compound; space group; observed; method; shear modulus G [GPa]; Young's modulus E [GPa]; transverse contraction ratio; volumetric mass density [g/cm^3]; bulk modulus under hydrostatic loading [GPa]; universal anisotropy index A^U
cubic SrYPt4; F-43m, cubic; -; r²SCAN; 58.9; 157; 0.33; 13.8; 154; 0.21
GeF2; P212121; density 3.64 g/cm³ (orthorhombic, 298 K); r²SCAN+rVV10; 11.8; 29.4; 0.25; 4.02; 18.2; 1.2